{"formula": "Co3ZnC", "sg": "Pm-3m", "xc": "r2SCAN", "volume of the unit cell (Z = 1) [Å³]": 51.55, "volume per atom [Å³]": 10.31}
{"formula": "La2W2C3", "sg": "C2/m", "xc": "WC", "unit cell volume (14 atoms) [Å³]": 240.0}
{"formula": "Mg3NiPd2", "sg": "Cmmm", "xc": "r2SCAN", "volume of the unit cell (12 atoms) [Å³]": 181.0, "volume per atom [Å³]": 15.08}
{"formula": "LiLaNH", "sg": "P3m1", "xc": "r2SCAN", "unit cell volume (4 atoms) [Å³]": 66.08}
{"formula": "Y2Mg3Zn5", "sg": "Amm2", "xc": "PBEsol", "conventional cell volume (20 atoms) [Å³]": 399.7}
{"formula": "Na2TaNbO6", "sg": "Imm2", "xc": "MACE-MPA-0 (machine-learned potential)", "cell volume [Å³]": 257.6, "number of atoms in the cell": 20}
{"formula": "RuCuO3", "sg": "Pmmm", "xc": "PBEsol", "cell volume [Å³]": 55.02, "number of formula units Z": 1, "volume per atom [Å³]": 11.00}
{"formula": "CoCu2Al", "sg": "R-3m", "xc": "PBEsol", "volume of the conventional unit cell (hexagonal axes, Z = 3) [Å³]": 143.9}